Simulation summary

| formula | space group | functional | result |
|---|---|---|---|
| tetragonal CoPt₂Ni₃Si₆ (cobalt platinum nickel silicide) | P4mm | MACE-MPA-0 (machine-learned potential) | cell volume V 152.2 Å³; number of formula units Z 1 |
| rhombohedral Ca₂OsBiO₆ (calcium osmium bismuth oxide) | R3̄ | r2SCAN | cell volume V (hexagonal axes) 415.4 Å³; number of formula units Z 3 |